Li9NS3 (space group Pm-3m, #221)
functional: HSE06+D3
total spin moment: 0.00 μB per formula unit

MnNiP2S6 (space group C2)
functional: r²SCAN+rVV10
remark: another spin order may be lower
total spin moment: 3.0 μB per formula unit

InSI (space group P21/c, #14)
functional: r²SCAN+rVV10
total spin moment: 0.00 μB per formula unit

FeB-type YPt (space group Pnma)
functional: optB86b-vdW
total spin moment: 0.00 μB per formula unit

Cu3RuO6 (copper ruthenium oxide) (space group R-3, #148)
functional: DFT-r2SCAN
total spin moment: 1.0 μB per formula unit

intermetallic GdMgZn2 (space group Fm-3m, #225)
functional: DFT-r2SCAN
total spin moment: 0.00 μB per formula unit

HfGeO4 (space group I41/amd, #141)
functional: DFT-r2SCAN
total spin moment: 0.00 μB per formula unit

LiOsB (lithium osmium boride) (space group Fdd2, #43)
functional: DFT-r2SCAN
total spin moment: 0.00 μB per formula unit